Simulation summary

formula	space group	theory	result	experiment
trigonal AcAgMo$_2$O$_8$	P$\bar{3}$m1, No. 164	r2SCAN shifted to the HSE06 gap	n(E ⊥ c) at 589 nm 1.92; index of refraction for c-polarized light (589 nm) 1.95	-
monoclinic CsGeRbSSe$_2$	C2/m, No. 12	r2SCAN+rVV10 shifted to the HSE06 gap	index of refraction along b at a wavelength of 589 nm 2.09; refractive index for 589 nm light polarised at an angle of 4° to the a-axis 2.15; 589 nm index of refraction with vibration direction nearly normal to (001) 2.24	-
CaIr4In2Ge4	I-42m	r2SCAN shifted to the HSE06 gap	n(E ⊥ c) at 589 nm 4.61; index of refraction for c-polarized light (589 nm) 4.37	-
tetragonal BaF$_8$K$_2$U	I$\bar{4}$m2, No. 119	r2SCAN+U shifted to the HSE06 gap	n(E ⊥ c) at 589 nm 1.50; index of refraction for c-polarized light (589 nm) 1.51	-
monoclinic CrO$_9$Se$_3$	Cc, No. 9	r2SCAN shifted to the HSE06 gap	index of refraction along b at a wavelength of 589 nm 2.04; refractive index at 589 nm at 6° to the c axis 2.05; refractive index at 589 nm for light polarized almost perpendicular to the bc plane 2.38	-
K4NpPu3S8	R-3m	r2SCAN+rVV10 shifted to the HSE06 gap	n(E ⊥ c) at 589 nm 2.27; index of refraction for c-polarized light (589 nm) 2.21	-
trigonal CeNiO$_8$V$_2$	P$\bar{3}$m1, No. 164	r2SCAN+U shifted to the HSE06 gap	n(E ⊥ c) at 589 nm 2.15; index of refraction for c-polarized light (589 nm) 2.30	-
Sr3Ce(CO3)3(PO4)	R3m	r2SCAN+U shifted to the HSE06 gap	n(E ⊥ c) at 589 nm 1.67; index of refraction for c-polarized light (589 nm) 1.58	refractive index 1.708 (daqingshanite-(Ce), trigonal, single crystal, at 589 nm, in the basal plane), refractive index 1.609 (daqingshanite-(Ce), trigonal, single crystal, at 589 nm, along c)
monoclinic AlMn$_3$O$_8$Rb	Cm, No. 8	r2SCAN+U shifted to the HSE06 gap	refractive index for 589 nm light polarised at an angle of 58° to the a-axis 2.37; refractive index at 589 nm at 13° to the c axis 2.46; index of refraction along b at a wavelength of 589 nm 2.54	-
trigonal AmCsO$_8$S$_2$	P$\bar{3}$, No. 147	r2SCAN shifted to the HSE06 gap	n(E ⊥ c) at 589 nm 1.56; index of refraction for c-polarized light (589 nm) 1.57	-
orthorhombic BiCl$_4$Gd$_3$O$_4$	Amm2, No. 38	r2SCAN shifted to the HSE06 gap	refractive index n along [100] at λ = 589 nm 2.11; index of refraction along b at a wavelength of 589 nm 2.11; index of refraction for c-polarized light (589 nm) 2.05	-
tetragonal AtNTh	P4/nmm, No. 129	r2SCAN shifted to the HSE06 gap with spin–orbit coupling	n(E ⊥ c) at 589 nm 2.71; index of refraction for c-polarized light (589 nm) 2.54	-
rhombohedral Ce$_3$Li$_3$PaSe$_8$	R$\bar{3}$m, No. 166	r2SCAN+rVV10 shifted to the HSE06 gap	n(E ⊥ c) at 589 nm 2.58; index of refraction for c-polarized light (589 nm) 2.44	-
triclinic CrFe$_2$Mn$_3$O$_{24}$P$_6$	P1, No. 1	r2SCAN+U shifted to the HSE06 gap	index of refraction at 10° to the b-axis for a wavelength of 589 nm 2.02; refractive index at 589 nm at 61° to the c axis 2.07; refractive index for 589 nm light polarised at an angle of 15° to the a-axis 2.16	-
PrSe6Sm2Tl3	C2/m, No. 12	r2SCAN+rVV10 shifted to the HSE06 gap	index of refraction along b at a wavelength of 589 nm 3.00; refractive index n along [100] at λ = 589 nm 3.00; refractive index along c* at a wavelength of 589 nm 3.06	-
tetragonal Cs$_2$F$_7$Hg$_2$Tl	I4/mmm, No. 139	r2SCAN shifted to the HSE06 gap	n(E ⊥ c) at 589 nm 1.71; index of refraction for c-polarized light (589 nm) 1.72	-
orthorhombic BiMg	P2$_1$2$_1$2$_1$, No. 19	r2SCAN+rVV10 shifted to the HSE06 gap	refractive index n along [100] at λ = 589 nm 3.92; index of refraction along b at a wavelength of 589 nm 4.36; index of refraction for c-polarized light (589 nm) 3.95	-
monoclinic B$_2$CaMnO$_5$	P2$_1$/c, No. 14	r2SCAN+U shifted to the HSE06 gap	index of refraction along b at a wavelength of 589 nm 1.72; refractive index at 589 nm at 33° to the c axis 1.74; refractive index for 589 nm light polarised at an angle of 45° to the a-axis 1.75	-
monoclinic NdO$_6$SbSr$_2$	P2$_1$/c, No. 14	r2SCAN shifted to the HSE06 gap	589 nm index of refraction with vibration direction nearly normal to (001) 1.90; index of refraction along b at a wavelength of 589 nm 1.91; refractive index for 589 nm light polarised at an angle of 9° to the a-axis 1.92	-
monoclinic H$_6$Li$_4$Tc	C2/c, No. 15	r2SCAN shifted to the HSE06 gap	index of refraction along b at a wavelength of 589 nm 2.12; refractive index at 589 nm at 12° to the c axis 1.79; refractive index for 589 nm light polarised at an angle of 13° to the a-axis 2.06	-
monoclinic C$_6$H$_{12}$ClNO$_3$	P2$_1$, No. 4	r2SCAN+rVV10 shifted to the HSE06 gap	refractive index at 589 nm for light polarized almost perpendicular to the bc plane 1.60; index of refraction along b at a wavelength of 589 nm 1.61; refractive index at 589 nm at 5° to the c axis 1.68	-
monoclinic CaCo$_3$O$_{13}$P$_3$	P2$_1$/m, No. 11	r2SCAN+U shifted to the HSE06 gap	refractive index at 589 nm at 10° to the c axis 2.02; index of refraction along b at a wavelength of 589 nm 2.18; refractive index for 589 nm light polarised at an angle of 20° to the a-axis 2.22	-
AgMgCo2F8	Amm2	r2SCAN+U shifted to the HSE06 gap	refractive index n along [100] at λ = 589 nm 1.48; index of refraction along b at a wavelength of 589 nm 0.90; index of refraction for c-polarized light (589 nm) 1.42	-
Fr2ZrS3	Cmcm	r2SCAN+rVV10 shifted to the HSE06 gap	refractive index n along [100] at λ = 589 nm 2.17; index of refraction along b at a wavelength of 589 nm 2.22; index of refraction for c-polarized light (589 nm) 2.37	-
triclinic HO$_4$ScSe	P$\bar{1}$, No. 2	r2SCAN shifted to the HSE06 gap	index of refraction at 23° to the b-axis for a wavelength of 589 nm 1.82; refractive index at 589 nm at 22° to the c axis 1.82; refractive index for 589 nm light polarised at an angle of 3° to the a-axis 1.90	-
Ca2EuSbO6	Pc	r2SCAN shifted to the HSE06 gap	refractive index at 589 nm at 14° to the c axis 1.88; refractive index for 589 nm light polarised at an angle of 48° to the a-axis 1.91; index of refraction along b at a wavelength of 589 nm 1.93	-
monoclinic Ac$_2$CaCoO$_6$	P2$_1$/c, No. 14	r2SCAN+U shifted to the HSE06 gap	index of refraction along b at a wavelength of 589 nm 2.32; refractive index at 589 nm at 50° to the c axis 2.33; refractive index for 589 nm light polarised at an angle of 15° to the a-axis 2.35	-
Na2Ca2ReO6	C2/m	r2SCAN shifted to the HSE06 gap	index of refraction along b at a wavelength of 589 nm 1.62; refractive index for 589 nm light polarised at an angle of 22° to the a-axis 1.89; refractive index at 589 nm at 40° to the c axis 1.98	-
orthorhombic BO$_3$Tb	Ama2, No. 40	r2SCAN shifted to the HSE06 gap	refractive index n along [100] at λ = 589 nm 1.84; index of refraction along b at a wavelength of 589 nm 1.74; index of refraction for c-polarized light (589 nm) 1.77	-
Rb2CrTe3O12	R-3m	r2SCAN shifted to the HSE06 gap	n(E ⊥ c) at 589 nm 1.96; index of refraction for c-polarized light (589 nm) 2.14	-
triclinic AgH$_3$C$_5$O$_3$S	P$\bar{1}$, No. 2	r2SCAN shifted to the HSE06 gap	refractive index for 589 nm light polarised at an angle of 29° to the a-axis 1.73; index of refraction at 41° to the b-axis for a wavelength of 589 nm 2.01; index of refraction at 58° to the b-axis for a wavelength of 589 nm 2.14	-
K3AuH4	Pmmn	r2SCAN shifted to the HSE06 gap	refractive index n along [100] at λ = 589 nm 2.11; index of refraction along b at a wavelength of 589 nm 1.97; index of refraction for c-polarized light (589 nm) 2.10	-